DFT results

formula, symmetry, method, result
KNaTe, "P-62m, hexagonal", DFT-r2SCAN, unit-cell volume (9 atoms) 330.8 Å³
Ga3Ta, "I4/mmm, tetragonal", DFT-r2SCAN, unit-cell volume (Z = 2) 124.4 Å³; volume per atom 15.55 Å³
Ba6MoWO12, R-3, DFT-r2SCAN, unit-cell volume (hexagonal axes) 1106 Å³; number of formula units Z 3
GeI4, "I-42m, tetragonal", HSE06+D3, unit-cell volume 489.5 Å³; number of formula units Z 2
GeSiO4, "P21, monoclinic", DFT-PBEsol, unit-cell volume 177.2 Å³; number of formula units Z 2
CaBa3KB3N6, "R-3m, rhombohedral", DFT-HSE06, unit-cell volume (hexagonal axes) 729.1 Å³; number of atoms in the cell 42; volume per atom 17.36 Å³
MgB4, "Pnma, orthorhombic", HSE06+D3, unit-cell volume 171.4 Å³; number of atoms in the cell 20
ZnWO4, P2/c, DFT-r2SCAN, unit-cell volume (Z = 2) 132.4 Å³
BiAgYb, "P63mc, hexagonal", MACE-MPA-0 (machine-learned potential), unit-cell volume 158.7 Å³; number of atoms in the cell 6
rock-salt SrSe, "Fm-3m, cubic", WC, unit-cell volume 239.4 Å³; number of atoms in the cell 8
cubic Mg2Si, -, WC, unit-cell volume (Z = 4) 253.4 Å³
cubic HfO2, "Fm-3m, cubic", DFT-PBEsol, unit-cell volume 126.5 Å³; number of atoms in the cell 12
PuK3P2S8, "P21/c, monoclinic", r2SCAN+rVV10, unit-cell volume (56 atoms) 1418 Å³; volume per atom 25.33 Å³
MoOI4, "I4/m, tetragonal", rev-vdW-DF2, unit-cell volume 361.0 Å³; number of atoms in the cell 12
Co7AuIn4, P2/m, MACE-MPA-0 (machine-learned potential), unit-cell volume 173.8 Å³; number of formula units Z 1; volume per atom 14.49 Å³
CoF2, "Pbcn, orthorhombic", r2SCAN+U, unit-cell volume 138.8 Å³; number of formula units Z 4; volume per atom 11.57 Å³
Al2PtHf6, "P-62m, hexagonal", DFT-r2SCAN, unit-cell volume 181.3 Å³; number of formula units Z 1; volume per atom 20.15 Å³
PbAs, "P-3m1, trigonal", r2SCAN+rVV10, unit-cell volume (Z = 2) 118.8 Å³
Zn2CdMg2O5, "I-4m2, tetragonal", DFT-HSE06, unit-cell volume (20 atoms) 253.3 Å³
TaMo3, Cmmm, DFT-PBE, unit-cell volume 130.3 Å³; number of formula units Z 2
Sn4Ir3Co, "R3, rhombohedral", DFT-PBEsol, "unit-cell volume (hexagonal axes, 24 atoms) 401.9 Å³; volume per atom 16.75 Å³"
InTi2, "P63/mmc, hexagonal", DFT-PBEsol, unit-cell volume 107.3 Å³; number of formula units Z 2; volume per atom 17.89 Å³
CeOF2, "P21/c, monoclinic", DFT-r2SCAN, unit-cell volume (Z = 4) 204.6 Å³
kesterite-type SnZnCu2Se4, -, DFT-r2SCAN, unit-cell volume 369.9 Å³; number of atoms in the cell 16